First-principles data

1. YWN₃ (C2/c, No. 15): r2SCAN volume of the unit cell 606.4 Å³, number of atoms in the cell 40, volume per atom 15.16 Å³
2. ScBrI2 (Cm): r2SCAN+D3(BJ) volume of the unit cell (8 atoms) 342.3 Å³
3. Au (Im-3m): PBEsol volume of the unit cell 34.07 Å³, number of atoms in the cell 2
4. Hg₃NiO₄ (P6₃mc, No. 186): PBE+U volume of the unit cell (16 atoms) 264.5 Å³, volume per atom 16.53 Å³
5. ZrNbTe₄ (C2/m, No. 12): r2SCAN volume of the unit cell (12 atoms) 363.0 Å³
6. SrPdPb2Bi (I4mm): r2SCAN volume of the unit cell 297.9 Å³, number of atoms in the cell 10, volume per atom 29.79 Å³
7. SnS₂ (P4₂/mnm, No. 136): PBE+D3(BJ) volume of the unit cell 139.8 Å³, number of formula units Z 2
8. rocksalt MgO: r2SCAN0 volume of the unit cell 72.80 Å³, number of formula units Z 4, volume per atom 9.100 Å³
9. B1 PbTe: PBE volume of the unit cell (Z = 4) 283.2 Å³
10. TeO₃ (P6₃22, No. 182): r2SCAN+rVV10 volume of the unit cell (Z = 2) 86.72 Å³, volume per atom 10.84 Å³
11. Hf₂ZrNbN₄ (Pmmm, No. 47): SevenNet-l3i5 (machine-learned potential) volume of the unit cell 93.23 Å³, number of formula units Z 1
12. CeFe₂Al₃ (P6/mmm, No. 191): r2SCAN (remark: doubtful) volume of the unit cell 101.8 Å³, number of atoms in the cell 6